Calculated properties

Formula	Symmetry	Theory	Remark	Result
monoclinic cesium hydrogen sulfate	-	PBEsol	-	unit cell volume 454.7 Å³; number of formula units Z 4
Mn4Si2B	I4/mmm	r²SCAN	-	unit cell volume (14 atoms) 187.7 Å³; volume per atom 13.41 Å³
Ni4YSi	Cmmm, No. 65	r²SCAN	-	unit cell volume (12 atoms) 159.8 Å³
Ir2Ni13O16	R-3m, No. 166	r2SCAN+U	-	unit cell volume (hexagonal axes, 93 atoms) 897.5 Å³
NaCu3TiSe4	P-43m	PBEsol	-	unit cell volume 194.8 Å³; number of atoms in the cell 9; volume per atom 21.64 Å³
Cd5HgS6	Cm	PET-OMat-S+D3(BJ) (machine-learned potential)	-	unit cell volume (Z = 2) 607.6 Å³; volume per atom 25.32 Å³
Ba2CN2BrI	Cm, No. 8	MACE-MPA-0+D3(BJ) (machine-learned potential)	-	unit cell volume (Z = 2) 396.6 Å³; volume per atom 28.33 Å³
ZrTaCN	R-3m, No. 166	r²SCAN	-	unit cell volume (hexagonal axes, 24 atoms) 281.1 Å³
PtTl2Se4	I4/m, No. 87	vdW-DF-cx	-	unit cell volume 400.7 Å³; number of atoms in the cell 14
LiOH·H2O	Cmc2_1, No. 36	r2SCAN+D4	-	unit cell volume 179.5 Å³; number of formula units Z 4; volume per atom 7.480 Å³
CsScTe3	Cmcm	r²SCAN	-	unit cell volume 775.2 Å³; number of atoms in the cell 20
VMg3S4	R-3m, No. 166	r2SCAN+rVV10	-	unit cell volume (hexagonal axes, 72 atoms) 1225 Å³
lithium peroxide	P4_2/mnm, No. 136	MACE-MPA-0 (machine-learned potential)	-	unit cell volume 81.25 Å³; number of atoms in the cell 8
AgCu2SbSe4	I-42m	r²SCAN	-	unit cell volume (Z = 2) 386.6 Å³
WZrS2Se2	Pm	PBE+D3(BJ)	-	unit cell volume (12 atoms) 246.1 Å³; volume per atom 20.51 Å³
SrHI3O9	P2_1/c, No. 14	revPBE	it relaxed far from the starting structure	unit cell volume 987.8 Å³; number of atoms in the cell 56
SrAsH	R3m	r²SCAN	-	unit cell volume (hexagonal axes, 9 atoms) 201.7 Å³
BiNa2SbSe4	P2/m, No. 10	MACE-MPA-0 (machine-learned potential)	-	unit cell volume 217.4 Å³; number of formula units Z 1; volume per atom 27.18 Å³
Hg3PAs	P-6m2	PBE+D3	-	unit cell volume 131.4 Å³; number of formula units Z 1
AlZnCu4TiSc	P4/mmm, No. 123	r²SCAN	-	unit cell volume (Z = 1) 110.6 Å³; volume per atom 13.83 Å³
hafnium indium carbide	R3m, No. 160	PBEsol	-	unit cell volume (hexagonal axes, 12 atoms) 206.8 Å³
Cd3GeO4	P1	PBEsol+D3(BJ)	-	unit cell volume (8 atoms) 125.3 Å³; volume per atom 15.67 Å³
SrV2O6	C2/m	PBEsol	-	unit cell volume (18 atoms) 231.6 Å³; volume per atom 12.87 Å³
dinickel nitride	P4_2/mnm, No. 136	PBEsol	-	unit cell volume 56.63 Å³; number of atoms in the cell 6; volume per atom 9.438 Å³